First-principles data

Zn<sub>2</sub>HgMg<sub>2</sub>Te<sub>5</sub> in R3m, #160 was studied in r2SCAN, where its volume of the conventional unit cell (hexagonal axes) equals 958.9 Å³, its number of formula units Z equals 3 and its volume per atom equals 31.96 Å³.